| Crystal | Space group | Functional | Result |
|---|---|---|---|
| Ce2Br5 | P21/m | r²SCAN+U | mean atoms-in-molecules (AIM) charge on Ce 1.77 e; mean atoms-in-molecules (AIM) charge on Br -0.71 e |
| V12CrAl3 | Pmmm | r2SCAN | mean atoms-in-molecules (AIM) charge on V 0.18 e; mean atoms-in-molecules (AIM) charge on Cr -0.80 e; mean atoms-in-molecules (AIM) charge on Al -0.44 e |
| BaW2O6 | C2/m | r²SCAN+U | mean atoms-in-molecules (AIM) charge on Ba 1.71 e; mean atoms-in-molecules (AIM) charge on W 2.84 e; mean atoms-in-molecules (AIM) charge on O -1.23 e |
| CoLi<sub>8</sub>N<sub>3</sub> | C2/m | r2SCAN | mean atoms-in-molecules (AIM) charge on Li 0.85 e; mean atoms-in-molecules (AIM) charge on Co -0.05 e; mean atoms-in-molecules (AIM) charge on N -2.25 e |
| BaV<sub>3</sub>B<sub>4</sub>O<sub>12</sub> | P1 | r²SCAN+U | mean atoms-in-molecules (AIM) charge on Ba 1.63 e; mean atoms-in-molecules (AIM) charge on V 2.12 e; mean atoms-in-molecules (AIM) charge on B 2.41 e; mean atoms-in-molecules (AIM) charge on O -1.47 e |
| In<sub>5</sub>Au<sub>6</sub> | Cmmm | r2SCAN | mean atoms-in-molecules (AIM) charge on Au -0.65 e; mean atoms-in-molecules (AIM) charge on In 0.78 e |
| V<sub>2</sub>F<sub>7</sub> | P2<sub>1</sub> | r²SCAN+U | mean atoms-in-molecules (AIM) charge on V 2.28 e; mean atoms-in-molecules (AIM) charge on F -0.65 e |
| KS<sub>2</sub>AtO<sub>8</sub> | C2/m | r2SCAN | mean atoms-in-molecules (AIM) charge on K 0.91 e; mean atoms-in-molecules (AIM) charge on S 4.02 e; mean atoms-in-molecules (AIM) charge on At 1.86 e; mean atoms-in-molecules (AIM) charge on O -1.35 e |
| ZrAg<sub>3</sub>RbSe<sub>4</sub> | P-43m | r²SCAN+rVV10 | mean atoms-in-molecules (AIM) charge on Rb 0.82 e; mean atoms-in-molecules (AIM) charge on Ag 0.27 e; mean atoms-in-molecules (AIM) charge on Zr 1.88 e; mean atoms-in-molecules (AIM) charge on Se -0.88 e |
| Sc11Ag4Zn9 | Cmmm | r2SCAN | mean atoms-in-molecules (AIM) charge on Sc 1.48 e; mean atoms-in-molecules (AIM) charge on Ag -1.31 e; mean atoms-in-molecules (AIM) charge on Zn -1.22 e |
| Ba<sub>2</sub>SiS<sub>4</sub> | P2<sub>1</sub>/m | r²SCAN+rVV10 | mean atoms-in-molecules (AIM) charge on Ba 1.51 e; mean atoms-in-molecules (AIM) charge on Si 2.69 e; mean atoms-in-molecules (AIM) charge on S -1.43 e |
| AgPd<sub>3</sub>Sr<sub>2</sub>As<sub>4</sub> | P-4m2 | r2SCAN | mean atoms-in-molecules (AIM) charge on Sr 1.44 e; mean atoms-in-molecules (AIM) charge on Pd -0.40 e; mean atoms-in-molecules (AIM) charge on Ag -0.03 e; mean atoms-in-molecules (AIM) charge on As -0.41 e |
| Sc6CO2N2 | C2/m | r2SCAN | mean atoms-in-molecules (AIM) charge on Sc 1.65 e; mean atoms-in-molecules (AIM) charge on C -2.25 e; mean atoms-in-molecules (AIM) charge on O -1.54 e; mean atoms-in-molecules (AIM) charge on N -1.97 e |
| PaPmSr<sub>2</sub>S<sub>6</sub> | P2<sub>1</sub>/c | r²SCAN+rVV10 | mean atoms-in-molecules (AIM) charge on Sr 1.57 e; mean atoms-in-molecules (AIM) charge on Pm 1.96 e; mean atoms-in-molecules (AIM) charge on Pa 2.37 e; mean atoms-in-molecules (AIM) charge on S -1.24 e |
| monoclinic strontium indium rhodium oxide Sr$_{2}$InRhO$_{6}$ | P2$_{1}$/c | r2SCAN | mean atoms-in-molecules (AIM) charge on Sr 1.63 e; mean atoms-in-molecules (AIM) charge on In 1.98 e; mean atoms-in-molecules (AIM) charge on Rh 1.85 e; mean atoms-in-molecules (AIM) charge on O -1.18 e |
| Ga<sub>3</sub>CuLa | I4mm | r2SCAN | mean atoms-in-molecules (AIM) charge on La 1.47 e; mean atoms-in-molecules (AIM) charge on Cu -0.58 e; mean atoms-in-molecules (AIM) charge on Ga -0.30 e |
| VRbCl<sub>5</sub> | Imm2 | r²SCAN+U+rVV10 | mean atoms-in-molecules (AIM) charge on Rb 0.90 e; mean atoms-in-molecules (AIM) charge on V 1.91 e; mean atoms-in-molecules (AIM) charge on Cl -0.56 e |
| Al<sub>2</sub>Ag<sub>4</sub>Mg<sub>3</sub> | C2/m | r2SCAN | mean atoms-in-molecules (AIM) charge on Mg 1.57 e; mean atoms-in-molecules (AIM) charge on Ag -1.49 e; mean atoms-in-molecules (AIM) charge on Al 0.63 e |
| Cu5Ge | Cmmm | r2SCAN | mean atoms-in-molecules (AIM) charge on Cu 0.01 e; mean atoms-in-molecules (AIM) charge on Ge -0.07 e |
| MnBe<sub>2</sub>F<sub>6</sub> | C2/c | r²SCAN+U | mean atoms-in-molecules (AIM) charge on Be 1.79 e; mean atoms-in-molecules (AIM) charge on Mn 1.67 e; mean atoms-in-molecules (AIM) charge on F -0.88 e |
| MoSrO<sub>4</sub> | Cmcm | r2SCAN | mean atoms-in-molecules (AIM) charge on Sr 1.69 e; mean atoms-in-molecules (AIM) charge on Mo 2.69 e; mean atoms-in-molecules (AIM) charge on O -1.10 e |
| Pt<sub>8</sub>Ru<sub>2</sub>Ni | C2/m | r2SCAN | mean atoms-in-molecules (AIM) charge on Ni 0.54 e; mean atoms-in-molecules (AIM) charge on Ru 0.46 e; mean atoms-in-molecules (AIM) charge on Pt -0.18 e |
| AuTiSc<sub>2</sub>N | P4/mmm | r2SCAN | mean atoms-in-molecules (AIM) charge on Sc 1.63 e; mean atoms-in-molecules (AIM) charge on Ti 1.40 e; mean atoms-in-molecules (AIM) charge on Au -2.65 e; mean atoms-in-molecules (AIM) charge on N -2.00 e |
| PtAu3In2 | C2/m | r2SCAN | mean atoms-in-molecules (AIM) charge on Pt -1.02 e; mean atoms-in-molecules (AIM) charge on Au -0.23 e; mean atoms-in-molecules (AIM) charge on In 0.86 e |